Computed values

DFT-HSE06 predicts that tetragonal Al$_2$SeO$_6$ in P4$_2$/mnm has a cell volume V of 158.6 Å³ and a number of atoms in the cell of 18.

DFT (LDA) gives corundum-type In$_2$O$_3$ in R-3c a cell volume V (hexagonal axes, 30 atoms) of 376.9 Å³.

MACE-MPA-0 (machine-learned potential) gives tetragonal Ti$_5$Te$_4$ in I4/m a cell volume V of 391.6 Å³, a number of formula units Z of 2 and a volume per atom of 21.76 Å³.

MACE-MPA-0 (machine-learned potential) gives tetragonal TaNbCo$_6$ in P4/mmm a cell volume V (8 atoms) of 97.44 Å³.